DFT results

Calculations on Ga5As4Sb in R3m with PBE yield a unit cell volume (hexagonal axes) of 749.6 Å³ and a number of atoms in the cell of 30. With r2SCAN+rVV10, we obtain for Cs₂Ce₂PaS₆ in No. 12 a unit cell volume of 738.1 Å³ and a number of formula units Z of 2. With OFR2, we obtain for SrSnSeTe in No. 25 a unit cell volume of 129.5 Å³ and a number of formula units Z of 1. Calculations on Rb2K2O(O2) in Pmmm with r2SCAN+rVV10 yield a unit cell volume (Z = 1) of 152.9 Å³. With PBE, we obtain for BaPbAsI in No. 25 a unit cell volume of 205.9 Å³ and a number of formula units Z of 1. With r2SCAN, we obtain for rutile CrO2 in P42/mnm a unit cell volume of 56.97 Å³, a number of formula units Z of 2 and a volume per atom of 9.495 Å³. Calculations on Cs4PbSnGe2 in I-4 with r2SCAN yield a unit cell volume of 2803 Å³ and a number of atoms in the cell of 64. Calculations on Y₂Hf₅O₁₃ in No. 1 with r2SCAN yield a unit cell volume of 237.8 Å³ and a number of atoms in the cell of 20. With HSE06+D3(BJ), we obtain for VMo₂S₅Se in No. 156 a unit cell volume of 151.2 Å³ and a number of atoms in the cell of 9. With r2SCAN+rVV10, we obtain for TlBiSeS in No. 160 a unit cell volume (hexagonal axes, Z = 3) of 337.2 Å³. With PET-OMat-S (machine-learned potential), we obtain for CaAs₂ in No. 11 a unit cell volume (Z = 2) of 139.5 Å³. With r2SCAN, we obtain for Hf19C12Te5 in P3m1 a unit cell volume (Z = 1) of 572.0 Å³ and a volume per atom of 15.89 Å³. With PBEsol, we obtain for Sc3BTl in Pm-3m a unit cell volume of 99.56 Å³ and a number of atoms in the cell of 5. Calculations on C₃₄H₄₂N₆NiS₄ in No. 2 with r2SCAN+rVV10 (remark: doubtful: the cell isn't fully relaxed) yield a unit cell volume of 867.7 Å³ and a number of atoms in the cell of 87. With MACE-MPA-0 (machine-learned potential), we obtain for HfTi4Mn in C2/m a unit cell volume of 199.0 Å³ and a number of atoms in the cell of 12. With r2SCAN, we obtain for half-Heusler HfPdSn a unit cell volume (Z = 4) of 252.1 Å³.